First-principles data

When hexagonal perovskite Ru2DyBa3O9 is calculated with r²SCAN (remark: 4f levels left out), the convex hull distance ΔE_hull is 0.0 meV per atom, the D_calc is 6.99 g/cm3 and the total magnetization excluding 4f moments is 0.00 μB per formula unit.
We ran r²SCAN on Sr3Co4Ga4 (I-43m) and found that its formation energy from the elements is -0.2 eV atom⁻¹.
We ran r²SCAN on InMnCrC (P-3m1, No. 164) and found that its formation energy from the elements is 0.0 eV atom⁻¹.
When MoTlKCl6 (P-31c, No. 163) is calculated with r2SCAN+U+rVV10, the Cl NQCC (absolute value) is 24.7 MHz and the highest Cl NQR frequency is 12.5 MHz.
When BiPd2Mg8 (C2/m, No. 12) is calculated with r²SCAN, the average volume of magnesium atoms by Bader partitioning is 8.7 Å³, the average volume of palladium atoms by Bader partitioning is 53.6 Å³ and the average volume of bismuth atoms by Bader partitioning is 54.0 Å³.
We ran r2SCAN+rVV10 on C2H12Cl2N8O10Sr (P-1, No. 2) and found that its electron effective mass m* is 0.77 m0.
We ran PET-OMat-S (machine-learned potential) on Ag3NiCa4 (Pmm2, No. 25) (remark: without LO-TO splitting) and found that its highest Γ-point phonon frequency is 193 cm^-1.
When C18H16CdN14O2 (P-1, No. 2) is calculated with HSE, the calculated smallest direct band-gap energy Eg,dir is 4.34 eV and the calculated band gap with SOC is 4.30 eV.
When LiAu3Y4 (P4/mmm, No. 123) is calculated with vdW-DF3-opt1, the electronic DOS in a window of about ±0.2 eV centered on the Fermi energy is 0.698 states/eV per atom.
When hafnium silicate covered by Fe3Mg is calculated with r²SCAN (remark: a learned potential made the glass; this method failed a lab check: effective work function on HfO₂), the effective workfunction Φ_eff is 3.866 eV.
When Cu4PdPa (F-43m, No. 216) is calculated with r²SCAN, the imaginary part of the interband dielectric function at 3 eV is 18 and the imaginary part of the interband dielectric function at 5 eV is 14.
When La2Pt2Au (P4/mbm) is calculated with r²SCAN, the g(EF) is 0.68 per eV per atom.
When FrBaAs (Pnma) is calculated with r2SCAN+rVV10, the calculated band gap is 1.3 eV.
When LuLi3As2 (P-3m1, No. 164) is calculated with r²SCAN, the As NQCC (absolute value) is 4.32 MHz and the highest As NQR frequency is 2.16 MHz.
We ran r²SCAN on NaScC2N4 (Pbcn, No. 60) and found that its hole effective mass along [001] is 1.7 m0, its effective mass of holes in the a direction is 1.7 m0 and its hole effective mass along b is 1.9 m0.
When In2MnIO8 (Cmmm, No. 65) is calculated with r²SCAN, the convex hull distance ΔE_hull is 80 meV per atom, the cohesive energy is 3.96 eV atom⁻¹, the D_calc is 6.24 g/cm3 and the ΔHf (incl. SOC) is -1.285 eV atom⁻¹.